DFT results

## Li3NbO4(100) (I-43m) covered by InN(11-20) (P63mc)
r²SCAN+rVV10 results
work of separation per unit area: 0.86 J m-2
shortest film–substrate distance: 2.05 angstrom
interfacial dipole: 0.58 eV

## R-3c RhF3(11-20) on P21/c ZrO2(110)
r²SCAN+rVV10 results
work of separation per unit area: 2.42 J m-2
shortest film–substrate distance: 2.01 angstrom
interfacial dipole: 2.20 eV

## R-3m PtCoO2(01-12) on F-43m SiC(110)
r²SCAN+rVV10 results
remark: this method failed a lab check: work of separation
work of separation per unit area: 2.74 J m-2

## GdTaO4(001) (P2/c) covered by CoGa(110) (Pm-3m), coincidence cell 3
r²SCAN+rVV10 results
remark: this method failed a lab check: work of separation
work of separation per unit area: 0.573 J m-2

## SrTiO3(110) (Pm-3m) covered by LaAlO3(11-20) (R-3c), coincidence cell 2
r²SCAN+rVV10 results
work of separation per unit area: 3.44 J m-2
shortest film–substrate distance: 1.90 angstrom
interfacial dipole: 0.00460 eV

## Hf3Si2(100) (P4/mbm) covered by YSi2(10-11) (P6/mmm)
r²SCAN+rVV10 results
work of separation per unit area: 2.85 J m-2
shortest film–substrate distance: 2.34 angstrom
Φ(YSi2) − Φ(Hf3Si2): 0.207 eV

## AlTi4N3(0001) (P63/mmc) covered by PtGe(001) (Pnma)
r²SCAN+rVV10 results
work of separation per unit area: 4.04 J m-2
shortest film–substrate distance: 2.47 angstrom
Φ(PtGe) − Φ(AlTi4N3): -0.16 eV

## Fd-3m Ti2C(111) on Fm-3m ZrO2(111)
r²SCAN+rVV10 results
remark: this method failed a lab check: work of separation
work of separation per unit area: 3.33 J m-2

## GaGeTe(0001) (R-3m) covered by Rh(111) (Fm-3m)
r²SCAN+rVV10 results
remark: this method failed a lab check: work of separation
work of separation per unit area: 1.43 J m-2

## bilayer VPS4
r²SCAN+rVV10 results
remark: this method failed a lab check: work of separation
separation energy per unit area: 0.250 J m-2

## Fm-3m NiSi2(110) on C2/c NdB3O6(10-1)
r²SCAN+rVV10 results
remark: this method failed a lab check: work of separation
work of separation per unit area: 0.43 J m-2

## Sn(100)/Nb-terminated 211 MAX-type Nb2AlC(0001) interface
r²SCAN+rVV10 results
interface separation energy: 3.38 J m-2
wetting angle: 0 °
interfacial distance: 2.33 angstrom

## BaTiO3(100) (Amm2) covered by ErSb(100) (Fm-3m)
r²SCAN+rVV10 results
remark: this method failed a lab check: work of separation
work of separation per unit area: 1.10 J m-2

## LaZn(110) (Pm-3m) covered by ScAl3(100) (Pm-3m)
r²SCAN+rVV10 results
work of separation per unit area: 2.25 J m-2
shortest film–substrate distance: 2.59 angstrom
Φ(ScAl3) − Φ(LaZn): 1.22 eV

## AlInAs2(001) (P-4m2) [zincblende (100)] covered by SrTiN2(001) (P4/nmm)
r²SCAN+rVV10 results
work of separation per unit area: 0.81 J m-2
shortest film–substrate distance: 2.12 angstrom
interfacial dipole: -1.65 eV

## Fm-3m Pt(100) on P21/m Ta2Se3(10-1), fit 2
r²SCAN+rVV10 results
work of separation per unit area: 1.81 J m-2
shortest film–substrate distance: 2.36 angstrom
Φ(Pt) − Φ(Ta2Se3): 1.23 eV